- Pb2TaO4 (I4/mmm): DFT-r2SCAN volume of the unit cell (Z = 2) 213.2 Å³, volume per atom 15.23 Å³